1. BaMg<sub>2</sub>Ag<sub>4</sub>Zn [R-3m, rhombohedral]: DFT-r2SCAN elastic constant (C11) 80.9 GPa, elastic constant (C12) 33.2 GPa, elastic constant (C13) 31.2 GPa, elastic constant (C33) 71.5 GPa, elastic constant (C44) 7.2 GPa, elastic constant (C14) -9.4 GPa
2. Fr<sub>2</sub>YbF<sub>6</sub> [P-62m, hexagonal]: DFT-r2SCAN energy above hull 73 meV/atom, density 7.22 g/cm³, formation energy with spin-orbit coupling -3.101 eV/atom